rhombohedral AgAl3Gd2 (R-3m); r²SCAN; unit-cell volume (hexagonal axes, 18 atoms): 369.7 Å³
tetragonal Au2GaY3 (P4/mmm); PBEsol; unit cell volume: 133.6 Å³; number of formula units Z: 1
YAgTe2O8 (I-4); r²SCAN; unit-cell volume: 316.1 Å³; number of atoms in the cell: 24
Cd3HgTe4 (Pc); PET-OMat-S (machine-learned potential); volume of the unit cell (16 atoms): 584.6 Å³
BiSbSeS2 (P3m1); r2SCAN+D4; unit cell volume (Z = 1): 133.6 Å³
diamond-cubic germanium (Fd-3m); PBEsol; unit cell volume: 182.4 Å³; number of atoms in the cell: 8
orthorhombic BaNi2Zn (Pmma); r²SCAN; unit cell volume: 162.0 Å³; number of formula units Z: 2
tetragonal Pt5Sn2 (P4/mmm); mBEEF; unit cell volume: 119.0 Å³; number of atoms in the cell: 7; volume per atom: 16.99 Å³
monoclinic Cl6H4NW (C2/c); r2SCAN+U+rVV10; unit-cell volume (Z = 4): 836.2 Å³
orthorhombic GeNbTa (Fmmm); r²SCAN; unit cell volume (Z = 8): 405.1 Å³; volume per atom: 16.88 Å³
ZrPtSSe3 (Pm); BEEF-vdW; unit cell volume: 149.4 Å³; number of formula units Z: 1
trigonal Mg2NZr2 (P-3m1); r²SCAN; volume of the conventional unit cell: 95.25 Å³; number of atoms in the cell: 5; volume per atom: 19.05 Å³
orthorhombic HfS4Sc2 (Cmmm); r2SCAN-L; unit cell volume (14 atoms): 274.0 Å³; volume per atom: 19.57 Å³
CdCS3 (R-3c); SevenNet-l3i5 (machine-learned potential); unit cell volume (hexagonal axes, 30 atoms): 632.0 Å³
rhombohedral N3ScW (R3c); r²SCAN; unit-cell volume (hexagonal axes): 346.8 Å³; number of formula units Z: 6; volume per atom: 11.56 Å³
CoFe7N2 (P4/mmm); SevenNet-l3i5 (machine-learned potential); unit cell volume: 101.6 Å³; number of formula units Z: 1